Calculations on BaAsF (C2/m) with r2SCAN+rVV10 yield an interband ε2 (0.5 eV) of 1.5, an interband ε2 (0.75 eV) of 3.1, an interband ε2 (1 eV) of 5.7, an interband ε2 (1.25 eV) of 6.3, an interband ε2 (1.5 eV) of 7.7 and an interband ε2 (2 eV) of 7.6.

With r2SCAN+rVV10, we obtain for Sb (0001) (R-3m) deposited on GeTe (111) (Fm-3m) (remark: this method failed a lab check: work of separation) a work of separation of 0.58 J/m².

With DFT (r2SCAN), we obtain for Ga2MgO6Sn (R3) a static dielectric constant of 12.6.

Calculations on Ba2NiO6U (Fm-3m) (at 600 K) with r2SCAN+U yield a frequency below which heat is carried (50%) of 72 cm-1 and a frequency below which heat is carried (90%) of 315 cm-1.